DFT results

CaGe3 [I4/mmm] was studied in r2SCAN meta-GGA, where its real dielectric function ε1(633 nm) equals -13 and its imaginary relative permittivity (2nk) at 633 nm equals 19.
Within r2SCAN meta-GGA, Ba2In3Sn [Cm, #8] is found to have a real dielectric function ε1(633 nm) of 7.0 and an imaginary relative permittivity (2nk) at 633 nm of 22.
Within r2SCAN meta-GGA, CaLaPt10 [Pmmm, #47] is found to have a real dielectric function ε1(633 nm) of -9.6 and an imaginary relative permittivity (2nk) at 633 nm of 24.
Y2Al [I4/mmm, #139] was studied in r2SCAN meta-GGA, where its real dielectric function ε1(633 nm) equals -2.8 and its imaginary relative permittivity (2nk) at 633 nm equals 18.
CaNiZn [P6_3/mmc, #194] was studied in r2SCAN meta-GGA, where its real dielectric function ε1(633 nm) equals -6.1 and its imaginary relative permittivity (2nk) at 633 nm equals 16.
Within r2SCAN meta-GGA, Sc5AuGa4 [P4/mmm] is found to have a real dielectric function ε1(633 nm) of -2.0 and an imaginary relative permittivity (2nk) at 633 nm of 22.
Within r2SCAN meta-GGA, ZrMnPt6 [P4/mmm] is found to have a real dielectric function ε1(633 nm) of 10 and an imaginary relative permittivity (2nk) at 633 nm of 34.
Mg2Ni3Si [P6_3/mmc, #194] was studied in r2SCAN meta-GGA, where its real dielectric function ε1(633 nm) equals -8.7 and its imaginary relative permittivity (2nk) at 633 nm equals 16.
Hf3Pd2Ga4 [C2/m, #12] was studied in r2SCAN meta-GGA, where its real dielectric function ε1(633 nm) equals 1.7 and its imaginary relative permittivity (2nk) at 633 nm equals 17.
Within r2SCAN meta-GGA, Zr2CP [R-3m, #166] is found to have a real dielectric function ε1(633 nm) of 12 and an imaginary relative permittivity (2nk) at 633 nm of 15.
Sc3RhAl3Si2 [P-62m, #189] was studied in r2SCAN meta-GGA, where its real dielectric function ε1(633 nm) equals 10 and its imaginary relative permittivity (2nk) at 633 nm equals 22.
CoGaGe [Pnma, #62] was studied in r2SCAN meta-GGA, where its real dielectric function ε1(633 nm) equals 4.4 and its imaginary relative permittivity (2nk) at 633 nm equals 17.
SrYRh2 [P4/mmm, #123] was studied in r2SCAN meta-GGA, where its real dielectric function ε1(633 nm) equals -3.2 and its imaginary relative permittivity (2nk) at 633 nm equals 9.8.
Within r2SCAN meta-GGA, Y3Au7Ga4 [C2/m] is found to have a real dielectric function ε1(633 nm) of -5.8 and an imaginary relative permittivity (2nk) at 633 nm of 20.
Hf3Ni2PtZn3 [P-62m, #189] was studied in r2SCAN meta-GGA, where its real dielectric function ε1(633 nm) equals 14 and its imaginary relative permittivity (2nk) at 633 nm equals 17.
Within r2SCAN meta-GGA, Hf2Ni3Zn [P4mm, #99] is found to have a real dielectric function ε1(633 nm) of 12 and an imaginary relative permittivity (2nk) at 633 nm of 17.